Calculated properties

[vdW-DF-cx] RbIrS2 (R-3m): unit-cell volume (hexagonal axes) = 248.3 Å³, number of atoms in the cell = 12
[vdW-DF-cx] ordered chalcopyrite zinc tin phosphide: unit-cell volume (16 atoms) = 359.5 Å³
[r2SCAN] Cu3Ag3In2 (R-3m): unit-cell volume (hexagonal axes, 24 atoms) = 389.9 Å³, volume per atom = 16.25 Å³
[PBE] ordered Hf0.5Zr0.5Mo2 (F-43m): unit-cell volume (24 atoms) = 437.2 Å³, volume per atom = 18.22 Å³